First-principles data

Formula & Space group & Functional & Unit cell volume (Z = 2) [Å³] & Volume per atom [Å³] \\
\hline
AlCrO$_{8}$V$_{2}$ & P$\bar{1}$ & r2SCAN+U & 262.8 & 10.95 \\